Computed values

DFT-r2SCAN predicts that BaRu2O6 (space group #162) has a bulk modulus of 100 GPa.

DFT-r2SCAN predicts that Cs2NiF5 (space group P4/mmm) has a bulk modulus of 26 GPa.

DFT-r2SCAN gives SrAu2In (space group P63/mmc) a bulk modulus of 48 GPa.

PET-MAD-S 1.6 (machine-learned potential) gives HfNbCu (space group #129) a bulk modulus of 125 GPa.

DFT-r2SCAN gives Mn2FeGa7N10 (space group #115) a bulk modulus of 185 GPa.

DFT-r2SCAN gives Sc2FeAlC (space group #123) a bulk modulus of 113 GPa.

PET-OMat-S (machine-learned potential) gives RbLiIrCl6 (space group #163) a bulk modulus of 14 GPa.

DFT-r2SCAN predicts that Nb2Co5Ir (space group Amm2) has a bulk modulus of 206 GPa.

DFT-r2SCAN predicts that TiV3Al2C2 (space group #156) has a bulk modulus of 175 GPa.

DFT-r2SCAN predicts that ScAuSi (space group P63mc) has a bulk modulus of 123 GPa.

DFT-r2SCAN predicts that Dy6Co2Al (space group Immm) has a bulk modulus of 55 GPa.

r²SCAN+rVV10 predicts that La4PtSe2S (space group #10) has a bulk modulus of 73 GPa.

r²SCAN+rVV10 gives BiIrSe3 (space group #62) a bulk modulus of 58 GPa.

DFT-r2SCAN predicts that Bi6ZrO8(PO4)2 (space group #5) has a bulk modulus of 62 GPa.

DFT-r2SCAN predicts that Na2AlBO4 (space group #82) has a bulk modulus of 112 GPa.

DFT-r2SCAN gives SrAgScF6 (space group #163) a bulk modulus of 57 GPa.

DFT-r2SCAN gives Ba2TaNbO6 (space group #225) a bulk modulus of 172 GPa.

DFT-r2SCAN predicts that CoIrAl2 (space group #123) has a bulk modulus of 217 GPa.

DFT-r2SCAN predicts that YScIr2 (space group P4/mmm) has a bulk modulus of 157 GPa.

DFT-r2SCAN predicts that Ca5Ni2Sb (space group #140) has a bulk modulus of 38 GPa.

optB88-vdW gives delta′-LiAl3 a bulk modulus of 60 GPa.

r²SCAN+rVV10 gives C29H29NO8S2 (space group #1) a bulk modulus of 12 GPa.

r²SCAN+U predicts that Ca2TiVO6 (space group #12) has a bulk modulus of 190 GPa.

DFT-PBEsol predicts that ZrMoN2 (space group #187) has a bulk modulus of 304 GPa.

DFT-r2SCAN predicts that Ca2AuN (space group #166) has a bulk modulus of 61 GPa.

PET-OMat-S (machine-learned potential) gives Cd4Hg2SeTe5 (space group #8) a bulk modulus of 35 GPa.

DFT-r2SCAN gives Cs6CdGeSb4 (space group P21/m) a bulk modulus of 10 GPa.

DFT-r2SCAN gives Sc8InSe6S6 (space group #12) a bulk modulus of 49 GPa.

DFT-r2SCAN predicts that ScZr7 (space group #71) has a bulk modulus of 85 GPa.

r²SCAN+rVV10 predicts that C2H5Li2NO6S (space group #33) has a bulk modulus of 37 GPa.

PET-OMat-S (machine-learned potential) predicts that Sr4AsSbBr2 (space group P2/m) has a bulk modulus of 24 GPa.

DFT-r2SCAN gives La3ScSn12 (space group #123) a bulk modulus of 60 GPa.